cubic perovskite BaMoO3 was studied in SG4, where its unit cell volume equals 64.42 Å³ and its number of atoms in the cell equals 5.
Within r2SCAN+U, Na2Ni3RuO8 [C2/m] is found to have a unit cell volume (28 atoms) of 324.5 Å³.
Within MACE-MPA-0 (machine-learned potential), tetragonal Pb2SnTiO6 [I4mm] is found to have a cell volume (20 atoms) of 298.5 Å³.
Within PBE, TaVSe5 [I4mm] is found to have a cell volume of 529.5 Å³ and a number of formula units Z of 2.
cubic Na2MnI6 [Fm-3m] was studied in r²SCAN, where its unit cell volume (Z = 4) equals 1369 Å³ and its volume per atom equals 38.04 Å³.
Within PET-OMAD-S+D3(BJ) (machine-learned potential), BeCd4Se2Te3 [Cm] is found to have a cell volume V (20 atoms) of 558.3 Å³.
TaW6Ru [P4/mmm] was studied in r2SCAN+rVV10, where its cell volume V equals 126.0 Å³ and its number of formula units Z equals 1.
monoclinic IrNi3 [C2/m] was studied in r²SCAN, where its volume of the conventional unit cell equals 93.49 Å³ and its number of atoms in the cell equals 8.
Within WC, ZrTi3N4 [C2/m] is found to have a unit-cell volume (16 atoms) of 161.2 Å³ and a volume per atom of 10.07 Å³.
Within r2SCAN+D3(BJ), HBr [P63/mmc] is found to have a unit cell volume (4 atoms) of 69.78 Å³.
Within r²SCAN, orthorhombic YMn10Fe2 [C222_1] is found to have a volume of the conventional unit cell of 784.7 Å³ and a number of atoms in the cell of 52.
zinc-blende gallium(III) nitride was studied in PBE, where its unit cell volume equals 94.10 Å³ and its number of formula units Z equals 4.
Within r2SCAN+rVV10, KBrCl2 [R-3m] is found to have a unit cell volume (hexagonal axes, 12 atoms) of 464.0 Å³ and a volume per atom of 38.66 Å³.
Within PBE, AuGaGeTe3Se [P1] is found to have a unit-cell volume (7 atoms) of 213.5 Å³.
Within PBE+U, triclinic La4Ti2VO12 [P-1] is found to have a unit cell volume of 238.1 Å³, a number of formula units Z of 1 and a volume per atom of 12.53 Å³.
Within PBE, rhombohedral BaMgTi2O6 [R3m] is found to have a conventional cell volume (hexagonal axes) of 387.0 Å³ and a number of formula units Z of 3.
Within PBEsol, CrCo5 [P1] (remark: doubtful) is found to have a unit cell volume (Z = 1) of 61.70 Å³.
Within r²SCAN, tetragonal Ga4AlN5 [I-4m2] is found to have a unit-cell volume of 672.6 Å³, a number of formula units Z of 6 and a volume per atom of 11.21 Å³.
Within r2SCAN+rVV10, tetragonal ZrNbFe2Co2Ga2 [P-4m2] is found to have a unit cell volume (8 atoms) of 107.8 Å³.
Within PBEsol, tetragonal In2NSb [P-4m2] is found to have a unit cell volume of 94.60 Å³ and a number of atoms in the cell of 4.
Li2CdMn3O8 [R-3m] was studied in MACE-MPA-0 (machine-learned potential), where its cell volume V (hexagonal axes) equals 497.2 Å³, its number of formula units Z equals 3 and its volume per atom equals 11.84 Å³.
Within r2SCAN+U, triclinic RhV2O5 [P1] is found to have a unit cell volume (16 atoms) of 166.7 Å³.
Within r²SCAN, rhombohedral Cs3Ag3P2 [R-3m] is found to have a unit cell volume (hexagonal axes, 24 atoms) of 764.7 Å³.
orthorhombic PtCo5Al6 [Cmmm] was studied in SevenNet-l3i5 (machine-learned potential), where its unit-cell volume (Z = 2) equals 291.2 Å³.